Computed values

Task: estimate the PBE+D3(BJ) result for hexagonal WPI (#186).
Answer: volume of the conventional unit cell 119.7 Å³, number of atoms in the cell 6 and volume per atom 19.95 Å³

Task: estimate the DFT (PBEsol) result for tetragonal Au2SrSi2 (#139).
Answer: unit cell volume 201.9 Å³ and number of atoms in the cell 10

Task: estimate the optB88-vdW result for trigonal Au2Li (#164).
Answer: conventional cell volume 49.46 Å³ and number of formula units Z 1

Q: What does r2SCAN meta-GGA give for tetragonal Co3YSi (#119)?
A: The conventional cell volume (10 atoms) is 146.7 Å³.

Task: estimate the r2SCAN meta-GGA result for InBH4 (P42/nmc).
Answer: unit cell volume 153.7 Å³ and number of atoms in the cell 12

Task: estimate the r2SCAN meta-GGA result for In5GaAs3Bi3 (P3m1).
Answer: volume of the conventional unit cell (12 atoms) 388.0 Å³ and volume per atom 32.33 Å³

Task: estimate the r2SCAN meta-GGA result for orthorhombic Rh4Ru3La7NaSi5 (#44).
Answer: volume of the conventional unit cell (40 atoms) 932.8 Å³

Task: estimate the r2SCAN+rVV10 result for monoclinic ordered Cs0.25Na0.75GaSb4 (#11).
Answer: cell volume (48 atoms) 1512 Å³ and volume per atom 31.51 Å³

Q: What does r2SCAN+rVV10 give for Sn2S3Se (Cm)?
A: The unit-cell volume (12 atoms) is 286.8 Å³.

Q: What does r2SCAN meta-GGA give for LiMgCd2 (Fm-3m)?
A: The unit cell volume (16 atoms) is 313.9 Å³.

Q: What does r2SCAN+rVV10 give for rhombohedral Ca2BaI6 (#166)?
A: The unit cell volume (hexagonal axes) is 1179 Å³ and the number of formula units Z is 3.

Task: estimate the LDA+U result for cubic InSr3O (#221).
Answer: unit cell volume (5 atoms) 130.9 Å³

Task: estimate the EAM (force field) result for cubic Cu2Au (#227).
Answer: volume of the unit cell 325.6 Å³, number of atoms in the cell 24 and volume per atom 13.57 Å³

Q: What does MS1 give for trigonal ordered Cs0.5Li0.5Te0.5Se0.5 (#156)?
A: The volume of the conventional unit cell (4 atoms) is 153.3 Å³.

Q: What does r2SCAN meta-GGA give for triclinic Al2BeMgSi2N6 (#1)?
A: The unit cell volume is 117.6 Å³, the number of formula units Z is 1 and the volume per atom is 9.800 Å³.

Q: What does PET-OMat-S (machine-learned potential) give for trigonal TaHfSi2C4 (#156)?
A: The volume of the unit cell (Z = 1) is 102.5 Å³ and the volume per atom is 12.81 Å³.

Task: estimate the r2SCAN meta-GGA result for hexagonal Ti5Si3B (#193).
Answer: conventional cell volume (18 atoms) 250.9 Å³

Task: estimate the PET-OMat-S (machine-learned potential) result for trigonal Hf3Si2N (#164) (remark: doubtful: it relaxed to a cell whose proportions differ from the given one's by over 8%).
Answer: volume of the conventional unit cell (6 atoms) 98.05 Å³ and volume per atom 16.34 Å³

Q: What does r2SCAN meta-GGA give for monoclinic Nb2LaO6 (#12)?
A: The cell volume V (Z = 2) is 256.4 Å³.

Q: What does DFT (PBEsol) give for tetragonal Ni3PdLa2As4 (#115)?
A: The volume of the unit cell (Z = 1) is 171.7 Å³.

Task: estimate the r2SCAN+rVV10 result for monoclinic GaCd2AgSe2S2 (#8).
Answer: unit cell volume 394.2 Å³ and number of atoms in the cell 16

Task: estimate the SevenNet-0+D3(BJ) (machine-learned potential) result for tetragonal ordered Ge0.5Si0.5O2 (#109).
Answer: conventional cell volume (24 atoms) 208.8 Å³

Q: What does HSE06+D3 give for monoclinic Bi4Se3S5 (#8)?
A: The unit cell volume is 615.7 Å³ and the number of formula units Z is 2.

Q: What does r2SCAN meta-GGA give for SrCu5Au7 (Imm2)?
A: The unit cell volume (Z = 2) is 429.8 Å³ and the volume per atom is 16.53 Å³.

Task: estimate the r2SCAN+rVV10 result for monoclinic GaCuAgBS4 (#7).
Answer: cell volume V (16 atoms) 276.0 Å³ and volume per atom 17.25 Å³

Q: What does r2SCAN+D4 give for monoclinic TaHfSe4 (#12)?
A: The unit cell volume (12 atoms) is 287.0 Å³.

Q: What does PBE+D3(BJ) give for 6H-CdI2 (P3m1)?
A: The unit cell volume (Z = 3) is 318.5 Å³ and the volume per atom is 35.39 Å³.

Task: estimate the rVV10 result for tetragonal tin disulfide (SnS2) (#137).
Answer: volume of the conventional unit cell 157.8 Å³ and number of atoms in the cell 6

Task: estimate the HSE06 hybrid DFT result for cubic AgPd2Zn (#225).
Answer: unit cell volume 244.2 Å³, number of formula units Z 4 and volume per atom 15.26 Å³

Q: What does EAM (force field) give for cubic Co3Fe (#221)?
A: The volume of the conventional unit cell (Z = 1) is 45.05 Å³ and the volume per atom is 11.26 Å³.

Q: What does GFN1-xTB (tight binding) give for monoclinic ordered AlP0.2As0.8 (#8)?
A: The cell volume (20 atoms) is 431.5 Å³ and the volume per atom is 21.58 Å³.

Q: What does r2SCAN meta-GGA give for tetragonal ordered Ni3Ga0.5Al0.5 (#123)?
A: The unit cell volume (8 atoms) is 88.16 Å³.